Calculated properties

crystal  symmetry  system  theory  remark  result
Ta3B2  No. 127  calculated at 600 K  r2SCAN  metallic, and in good metals electrons carry most of the heat; by r2SCAN, their part is 79 W/(m K) at 300 K; the lattice part leaves out scattering by electrons, so may be too high  lattice thermal conductivity 66 W/(m K); isotopically pure lattice thermal conductivity 66 W/(m K); lattice thermal conductivity in 100 nm grains 29 W/(m K); lattice thermal diffusivity 21 mm²/s; isochoric heat capacity 3.10 MJ/(m³ K); heat capacity weighted anharmonic linewidth percent of frequency 0.43
α-Si3N4  -  calculated at 600 K  r2SCAN  -  lattice thermal conductivity (a) 52 W/(m K); lattice thermal conductivity (b) 52 W/(m K); lattice thermal conductivity (c) 68 W/(m K)
BaNi2Sn2O7  No. 139  calculated at 600 K  r2SCAN+U  -  lattice thermal conductivity (a) 3.6 W/(m K); lattice thermal conductivity (b) 3.6 W/(m K); lattice thermal conductivity (c) 2.3 W/(m K)
Ag3TaTe4  P-43m  at 600 K  r2SCAN+rVV10  -  lattice thermal conductivity 0.99 W/(m K); isotopically pure lattice thermal conductivity 0.99 W/(m K); lattice thermal conductivity in 100 nm grains 0.64 W/(m K); lattice thermal diffusivity 0.78 mm²/s; isochoric heat capacity 1.28 MJ/(m³ K); heat capacity weighted anharmonic linewidth percent of frequency 5.8